Simulation summary

HSE06 hybrid DFT gives Mg₆Zr₂NbPb₃ (C2/m) a cell volume of 511.2 Å³ and a number of formula units Z of 2. r2SCAN+D4 predicts that CdSb₂Se₂S₂ (C2/m) has a cell volume of 742.3 Å³ and a number of atoms in the cell of 28. r2SCAN+rVV10 predicts that C₁₄H₁₂Cl₂Cu₂N₆ (C2/c) has a cell volume of 1427 Å³ and a number of atoms in the cell of 144. HISS gives Hf₅MoNi₄ (P4/mmm) a cell volume (Z = 1) of 164.3 Å³.